orthorhombic PtTiSi₂ (space group Pmmm) by PET-MAD-S 1.6 (machine-learned potential) (remark: doubtful: it relaxed to a cell whose proportions differ from the given one's by over 8%) -> unit cell volume 56.03 Å³, number of formula units Z 1
post-perovskite PtCaO₃ by r2SCAN -> volume of the conventional unit cell (Z = 4) 228.4 Å³
cubic Zn₁₂Mg₃GeSe₁₆ (space group I4̄3m) by r2SCANh -> cell volume V (64 atoms) 1530 Å³
RbNaO (space group R-3m) by vdW-DF3-opt2 -> conventional cell volume (hexagonal axes) 378.7 Å³, number of formula units Z 6
tetragonal WMoO₆ (space group P4mm) by MACE-MPA-0 (machine-learned potential) -> unit-cell volume 116.6 Å³, number of atoms in the cell 8
cubic InAg₆Mg (space group Fm3̄m) by r2SCAN -> volume of the unit cell 573.1 Å³, number of formula units Z 4
Fe7Co (space group I4/mmm) by SevenNet-0 (machine-learned potential) -> unit cell volume (16 atoms) 182.4 Å³, volume per atom 11.40 Å³
tetragonal Mo₃V₄ (space group I4/mmm) by r2SCAN -> unit cell volume 199.2 Å³, number of formula units Z 2, volume per atom 14.23 Å³